Computed values

| compound | symmetry | system | theory | result |
|---|---|---|---|---|
| monoclinic FeKSe₂ | C2/c | - | r²SCAN+rVV10 | G-modulus 10.7 GPa; elastic modulus (E) 27.5 GPa; Poisson's ratio ν 0.29; volumetric mass density 3.88 g/cc; bulk modulus 20.8 GPa; universal anisotropy index A^U 2.2 |
| orthorhombic Cu₂AgF₈ | I222 | - | HSE06 | calculated E_gap 2.2 eV |
| tetragonal MnBeS₂ | I4̄2d | at 3 GPa | WC | calculated direct band gap 1.579 eV |
| rhombohedral CoO₂H | R3̄m | - | r²SCAN+U | bulk modulus K 235 GPa |